Formula & Symmetry & Functional & Result \\
\hline
rhombohedral bismuth zinc fluoride BiZnF$_6$ & R$\bar{3}$ & DFT-r2SCAN & conventional cell volume (hexagonal axes) 369.1 Å³; number of atoms in the cell 24; volume per atom 15.38 Å³ \\
orthorhombic lithium metasilicate (Li$_2$SiO$_3$) & Cmc2$_1$ & HSEsol & unit cell volume (Z = 4) 229.9 Å³ \\
cubic Pt-Be compound PtBe & P2$_1$3 & DFT-r2SCAN & cell volume V (Z = 4) 94.56 Å³ \\
orthorhombic bismuth oxide (Bi$_2$O$_3$) & P2$_1$2$_1$2$_1$ & DFT-r2SCAN & unit cell volume (Z = 4) 315.8 Å³; volume per atom 15.79 Å³ \\